Simulation summary

When Zr₃ZnN in Pm-3m is calculated with r²SCAN, the PDOS(EF) of zirconium 4d orbitals per eV per atom of Zr is 0.70, the PDOS(EF) of zinc 3d orbitals per eV per atom of Zn is 0.011 and the PDOS(EF) of nitrogen 2p orbitals per eV per atom of N is 0.035. When YSc₂As in Cmcm is calculated with r²SCAN, the minimum Sc–As interatomic distance is 2.79 angstrom and the minimum Y–As interatomic distance is 2.99 angstrom. When V₂GaC MAX phase (+2.4% biaxial strain in the (10-10) plane, other dimensions held) is calculated with HSE, the calculated bandgap is 0.0 eV. When Eu2Au3Al4Si2 in Cmmm is calculated with r²SCAN, the net spin moment is 0.0 μB/atom. We ran r2SCAN shifted to the HSE06 gap on Li2BeGeO4 in I-4 and found that its direct absorption onset at α = 1 μm⁻¹ is 6.56 eV, its calculated energy difference ΔE (absorption onset minus band gap) is 0.03 eV, its direct absorption onset at α = 10 μm⁻¹ is 6.95 eV, its direct-transition absorption coefficient α(589 nm) is 0.00 per μm and its ideal solar cell efficiency for a 0.5 μm thick absorber with direct absorption only is 0.0 %. We ran r2SCAN with HSE06 band edges on a Fe interstitial in ZrO₂ in Pca2₁ (remark: further charges may be stable) and found that its ZPL position for electron capture by a center of charge +3 is 3.35 eV, its relaxation energy for electron capture in charge state +3 is 0.84 eV, its mean phonon energy of the q → q − 1 electron-capture transition with q = +3 is 70 meV, its lower bound on the HR factor for electron capture at charge +3 is 12.0 and its emission maximum assuming radiative electron capture by a center of charge +3 is 2.52 eV. We ran HSE on a random mixed crystal of Ca₂Ge₀.₃₇₅Si₀.₆₂₅O₄ in Pnma and found that its bandgap calculated with spin–orbit coupling (SOC) is 5.69 eV, its calculated Eg (direct) is 5.88 eV and its calculated bowing parameter b of the energy gap is 0.30 eV. When CrSbS₃ in Pnma is calculated with r2SCAN+rVV10, the width of the fully spin-polarized energy window below the VBM is 0.42 eV and the absolute difference between majority- and minority-spin CBM energies is 0.05 eV.